Simulation summary

[PBE] orthorhombic La2Ni3Ge5 [#72]: cell volume (Z = 4) = 716.4 Å³